{"compound": "trigonal Cd2PbSTe2", "space_group": "P3m1", "method": "MS-PBEl", "volume of the unit cell (6 atoms) [Å³]": 211.7}